DFT results

We ran r²SCAN on wurtzite BeO (P63mc) and found that its shear modulus μ is 167 GPa and its Young's modulus of elasticity is 402 GPa. Experimentally, it has a shear modulus of 143 GPa (ceramic, not fully dense, 2.84 g/cm3, ultrasonic velocity) and a Young's modulus of 400 GPa (ceramic, hot pressed). When barium cobalt germanide (BaCo2Ge2) (I4/mmm, No. 139) is calculated with r²SCAN, the shear modulus μ is 45 GPa and the Young's modulus of elasticity is 111 GPa. We ran r²SCAN on Dion–Jacobson layered perovskite RbLaNb2O7 (P4/mmm, No. 123) and found that its shear modulus μ is 31 GPa and its Young's modulus of elasticity is 83 GPa. We ran r²SCAN+rVV10 on sodium beryllium arsenide (NaBeAs) (P-6m2, No. 187) and found that its shear modulus μ is 32.4 GPa and its Young's modulus of elasticity is 79.6 GPa. When ordered RbI1.5Br1.5 (P21/m, No. 11) is calculated with r²SCAN+rVV10, the shear modulus μ is 7 GPa and the Young's modulus of elasticity is 17 GPa. We ran PBE on YPdGa intermetallic (Pnma, No. 62) and found that its shear modulus μ is 25.4 GPa and its Young's modulus of elasticity is 70 GPa. When sodium ytterbium sulfide (NaYbS2) (R-3m, No. 166) is calculated with r²SCAN, the shear modulus μ is 31.1 GPa and the Young's modulus of elasticity is 77 GPa. We ran PBE on magnesium beryllium nitride (MgBe5N4) (P2/m, No. 10) and found that its shear modulus μ is 157 GPa and its Young's modulus of elasticity is 370 GPa.